Calculated properties

## Be2ThSe4 in Cccm
r2SCAN results
unit cell volume (28 atoms): 609.3 Å³

## BiSc4Se3 in Pmmm
r2SCAN results
unit cell volume: 176.8 Å³
number of formula units Z: 1
volume per atom: 22.10 Å³

## CaCrOTe in No. 31
HSE06 results
remark: doubtful
unit cell volume (Z = 4): 346.6 Å³
volume per atom: 21.67 Å³

## CsZr12Sb8N8 in No. 166
r2SCAN results
unit cell volume (hexagonal axes): 1886 Å³
number of formula units Z: 3
volume per atom: 21.68 Å³

## Ta3VSe10 in Amm2
PBEsol results
unit cell volume (Z = 2): 872.6 Å³

## Au2NiSn in No. 123
r2SCAN results
unit cell volume (4 atoms): 67.13 Å³

## TlGd4O4Br in No. 131
r2SCAN results
unit cell volume (40 atoms): 798.0 Å³

## CsCl-type PdIn
r²SCAN+rVV10 results
unit cell volume: 34.38 Å³
number of formula units Z: 1

## Ba3Hf3Al2P2 in No. 115
PBE results
unit cell volume: 350.6 Å³
number of atoms in the cell: 10

## La2Au3ZnAl4 in No. 115
r2SCAN results
unit cell volume (10 atoms): 205.9 Å³

## PtNiTe4 in No. 10
vdW-DF-cx results
unit cell volume: 139.9 Å³
number of formula units Z: 1
volume per atom: 23.32 Å³

## CuInTeS in No. 9
r²SCANh results
unit cell volume (16 atoms): 405.3 Å³
volume per atom: 25.33 Å³

## WPt2Ni in No. 47
PBEsol results
unit cell volume (4 atoms): 55.82 Å³

## Ag7MnF12 in P-1
r²SCAN+U results
unit cell volume (Z = 1): 274.4 Å³

## BaPbSiS4 in P21/m
r²SCAN+rVV10 results
unit cell volume (Z = 2): 355.2 Å³

## CuCl2 in No. 123
GFN1-xTB (tight binding) results
unit cell volume: 70.51 Å³
number of formula units Z: 1

## SnSi4C5 in No. 156
PBE results
unit cell volume (10 atoms): 116.0 Å³

## Y4RuAl in No. 15
r2SCAN results
unit cell volume (24 atoms): 648.2 Å³
volume per atom: 27.01 Å³

## LiHF2 in No. 166
RPBE results
unit cell volume (hexagonal axes, 12 atoms): 116.2 Å³
volume per atom: 9.683 Å³

## FeO in No. 131
MS-B86bl results
remark: not the ground state
unit cell volume: 41.39 Å³
number of atoms in the cell: 4

## Ca3LaGaSb4 in No. 2
r2SCAN results
unit cell volume (Z = 2): 565.6 Å³

## NbO2F in No. 9
r2SCAN results
unit cell volume (Z = 8): 551.0 Å³

## BaLaFeNbO6 in No. 82
MACE-MPA-0 (machine-learned potential) results
unit cell volume (20 atoms): 281.1 Å³
volume per atom: 14.05 Å³

## Rb2GeF4Br2 in No. 139
r²SCAN+SOC results
unit cell volume (18 atoms): 449.8 Å³
volume per atom: 24.99 Å³